DFT results

## tricopper silicide (Cu3Si) (P6_3/mmc, No. 194)
DFT (r2SCAN) results
volume of the conventional unit cell: 93.12 Å³
number of atoms in the cell: 8
volume per atom: 11.64 Å³

## antifluorite dicalcium silicide
DFT (LDA) results
volume of the conventional unit cell (Z = 4): 345.0 Å³

## intermetallic Mg4AlSn (P4/mmm, No. 123)
DFT (PBEsol) results
volume of the conventional unit cell (Z = 1): 148.9 Å³

## strontium platinum germanide (SrPt2Ge2) (P4/nmm, No. 129)
DFT (r2SCAN) results
volume of the conventional unit cell: 197.0 Å³
number of atoms in the cell: 10
volume per atom: 19.70 Å³

## Ba2Ag2SeTeF2 (P4mm, No. 99)
SevenNet-l3i5 (machine-learned potential) results
volume of the conventional unit cell (8 atoms): 196.7 Å³

## intermetallic NbNi4Co (F-43m, No. 216)
PET-OMat-S (machine-learned potential) results
volume of the conventional unit cell (24 atoms): 287.7 Å³
volume per atom: 11.99 Å³

## L12 Pd3Mn (Pm-3m)
SevenNet-0 (machine-learned potential) results
volume of the conventional unit cell: 60.88 Å³
number of formula units Z: 1

## rock-salt sodium iodide
r2SCANh results
volume of the conventional unit cell (8 atoms): 269.7 Å³